Simulation summary

1. KTaO₃ (Cmmm): SevenNet-0+D3(BJ) (machine-learned potential) elastic Debye temperature 429.0 K; vs experiment: KTaO3 (Pm-3m): Debye temperature = 311 K (single crystal)
2. Ba₂NiRh₃Sn₄ (P-4m2): r²SCAN unscreened plasma energy of free electrons 3.84 eV, least unscreened plasma energy over polarisations 1.99 eV, lowest plasmon 11.34 eV, plasmonic quality −ε1/ε2 at 633 nm 0.49, sunlight absorbed by an opaque piece 39 %, daylight through a 10 nm film 38 %
3. 4H-SiC, O_C–Oᵢ complex: r²SCAN transition level above valence band (+2/0) -0.05 eV
4. Cd₃ZnO₄ (Pmn2₁), point defect Znᵢ, in the growth environment that most promotes this defect: r²SCAN with HSE06 band edges (remark: further charges may be stable) formation energy with Fermi level at valence band top (charge +2) -2.10 eV, formation energy with Fermi level at valence band top (charge +1) -0.85 eV
5. Ga₄PAsSb₂ (Amm2): SevenNet-0 (machine-learned potential) (remark: without LO-TO splitting) highest zone-center phonon frequency 291 cm-1
6. LiSrSb (Pnma), conduction-band electrons: r²SCAN with spin–orbit coupling (remark: The undoped crystal's own electrons and holes change the coefficient by 10 μV/K or more up to 10¹⁸ per cm³ at 900 K, and the second set's often at heavier doping and lower temperature too. Those values hang on the gap, and on giving electrons and holes the same relaxation time. r2SCAN usually makes a gap too narrow. HSE06 gives these bands a gap of 1.01 eV) Seebeck coefficient at 900 K (doping 1e+18 per cm³) -566 μV/K, Seebeck coefficient at 900 K (doping 1e+19 per cm³) -447 μV/K, Seebeck coefficient at 900 K (doping 1e+20 per cm³) -260 μV/K, Seebeck coefficient at 900 K (doping 1e+21 per cm³) -105 μV/K
7. KBS₂O₈ (P4/ncc): r²SCAN calculated band gap 7.29 eV
8. Ta-terminated tungsten carbide-type TaN (0001)/Cu (001) interface: r²SCAN+rVV10 work of separation 4.73 J/m², work of adhesion (at most twice the metal's surface energy) 4.04 J/m², contact angle 0 degrees, spacing 2.16 Å